DFT-LDA run on SrCaTi2O6 [I-42m] finished: cell volume = 222.6 Å³, number of formula units Z = 2
r2SCAN+rVV10 run on Hf₃WSe₅Te₃ [P3m1] finished: cell volume (12 atoms) = 309.9 Å³
DFT (PBEsol) run on HgCdC₄N₄S₄ [I-4] (remark: doubtful: two programs disagree under PBEsol) finished: cell volume (28 atoms) = 598.6 Å³, volume per atom = 21.38 Å³
PET-OMat-S (machine-learned potential) run on Sr₂FeRuO₆ [Fm-3m] finished: cell volume = 496.3 Å³, number of atoms in the cell = 40
PET-OMat-S+D3(BJ) (machine-learned potential) run on Ga2AlSb3 [I-4m2] finished: cell volume = 347.1 Å³, number of formula units Z = 2
r2SCAN meta-GGA run on Ra(OH)Br [Pnma] finished: cell volume (Z = 4) = 376.8 Å³
DFT (PBEsol) run on Al₄SbPAs₂ [Pm] finished: cell volume = 190.1 Å³, number of formula units Z = 1
MACE-MPA-0+D3(BJ) (machine-learned potential) run on Ga₂O₃ (gallium oxide) [P6₃/mmc] finished: cell volume (10 atoms) = 104.1 Å³
r2SCAN meta-GGA run on CaGe₃ [I4/mmm] finished: cell volume (Z = 8) = 665.0 Å³, volume per atom = 20.78 Å³
r2SCAN meta-GGA run on RbLi₂VO₄ [I-42m] finished: cell volume = 213.9 Å³, number of atoms in the cell = 16
r2SCAN meta-GGA run on Sc₅SiSe₄S [C2/m] finished: cell volume = 476.2 Å³, number of atoms in the cell = 22
DFT (PBE) run on MnCl2 [P-3m1] finished: cell volume = 268.9 Å³, number of formula units Z = 4